Crystal & Symmetry & Case & Functional & Remark & Result \\
\hline
Ni3Cu4Zn & C2/m & - & r2SCAN meta-GGA & - & volume 11.2 A^3/atom \\
Ga3Sn & Cmcm & - & r2SCAN meta-GGA & - & number of electrons in occupied 4s states per Ga atom 1.3; EF-referenced center of mass of the occupied Ga 4s partial DOS -5.46 eV; number of electrons in occupied 4p states per Ga atom 1.8; EF-referenced center of mass of the occupied Ga 4p partial DOS -4.11 eV; number of electrons in occupied 5s states per Sn atom 1.5; EF-referenced center of mass of the occupied Sn 5s partial DOS -6.43 eV \\
HgCd2SSe2 & Imm2 & - & LDA+SOC & doubtful: it includes the strain energy of another functional's geometry & formation energy from the elements -0.44 eV per atom \\
CsGeI3 & R3m & - & r²SCAN+rVV10 & - & spontaneous polarization Ps 16.9 μC/cm²; ferroelectric switching barrier (upper bound) 8.3 meV atom⁻¹; upper bound on the polar well depth 8.3 meV atom⁻¹; intrinsic coercive field Ec (upper bound) 3.1 MV/cm; E_nonpolar − E_polar 8.3 meV atom⁻¹ \\
AgMg2InS4 & Cm & pair: In Mg & a learned potential, in random cells that it relaxed and DFT didn't & - & chemical ordering energy from an ML potential on its own optimized structures, without DFT reoptimization 31 meV atom⁻¹ \\
Pm-3n W(100) on P-1 Ca2V2O7(101) & - & - & r²SCAN+rVV10 & this method failed a lab check: work of separation & work of separation 1.75 J m-2 \\
NiSO4 (nickel(II) sulfate) & Pnma & temperature: 300 & Boltzmann equation in r²SCAN+U & without scattering by spins & isotropically averaged lattice contribution to the thermal conductivity at 300 K (DFT+U, r2SCAN functional) 3.71 W/(m K); minimum over directions of the lattice thermal conductivity κl at 300 K from Boltzmann transport using r2SCAN with a Hubbard U correction 3.27 W/(m K); lattice thermal conductivity anisotropy κ_max/κ_min at 300 K (r2SCAN+U, BTE) 1.34 \\
K2PaU2Se6 & C2/m & - & r²SCAN+rVV10 & - & net magnetic moment μ 0.64 Bohr magnetons per atom \\
Sb in place of Si at the interface of Al(001) on Si(001) & - & 1.69×10¹⁴ per cm² & r2SCAN meta-GGA & the contact is strongly strained; a lone dopant may differ; an idealized interface; this method failed its lab check & relative energy E_rel on an interior Al lattice site (main interface site taken as zero) 1.62 eV \\
BaCaMgTe3 & Cmcm & - & r²SCAN + SOC & - & thermoelectric power of the undoped crystal at 900 K with density-of-states scattering -740 μV/K \\
GaN covered by a-Ba0.6Ti0.4O1.4 & - & - & r²SCAN with hybrid band edges & a learned potential made the glass; this method failed a lab check: barrier for electrons & conduction band discontinuity (Ba0.6Ti0.4O1.4 relative to GaN) 1.796 eV \\
NiVO4 & Cmcm & double counting: following, bands: r2scan, kelvin: 600 & r²SCAN+DMFT at 600 K & - & minimum of the magnetic-ion character at the VBM and at the CBM (DMFT, 0 if gapless or if the gap is set by a wide band) 0.00 % \\
Sc5Pd4Zn & P4/mmm & - & r2SCAN meta-GGA & - & formation energy from the elements -0.81 eV per atom \\
Ba2RhIr3Sb4 & P-4m2 & - & r2SCAN meta-GGA & - & volume 23.2 A^3/atom \\
AlNpF6 & Fm-3m & - & HSE06 hybrid DFT & - & calculated energy gap 3.70 eV \\
In2P2S6 & Pc & - & r²SCAN+rVV10 & - & C44 10.3 GPa; C55 18.7 GPa; C66 10.7 GPa; C15 -3.9 GPa; C25 2.1 GPa; C35 -0.3 GPa \\